Compound; Symmetry; Theory; Result
hcp Ca; P63/mmc; PBEsol; volume of the unit cell (2 atoms) 81.54 Å³
half-Heusler HfRhSb; -; r2SCAN; cell volume (12 atoms) 245.4 Å³
CoIn2Zr6; P-62m, no. 189; r2SCAN; conventional cell volume (9 atoms) 194.0 Å³
MgO2Zn; P-4m2, no. 115; r2SCAN; cell volume (4 atoms) 47.21 Å³
Cu2O; Pn-3m; optB88-vdW; "volume of the unit cell 79.54 Å³; number of formula units Z 2"
Al2CuGaIr2Ti3; Amm2, no. 38; r2SCAN; "unit-cell volume 266.4 Å³; number of formula units Z 2"
MgO4SnZn2; P-42m, no. 111; PBEsol; "volume of the conventional unit cell 107.6 Å³; number of formula units Z 1"
H4MgSr; Cmc21, no. 36; r2SCAN; volume of the conventional unit cell (Z = 4) 297.4 Å³
GeHfO8SiSn; Imm2, no. 44; PBE; "cell volume V 259.1 Å³; number of formula units Z 2"
Hg3SSeTe2Zn; Amm2, no. 38; HSE06; "volume of the conventional unit cell 474.6 Å³; number of formula units Z 2; volume per atom 29.66 Å³"
As2Cd4I3; Pa-3, no. 205; B3LYP; volume of the conventional unit cell (72 atoms) 2454 Å³
AgBr; F-43m; rSCAN; "volume of the conventional unit cell 244.5 Å³; number of formula units Z 4; volume per atom 30.57 Å³"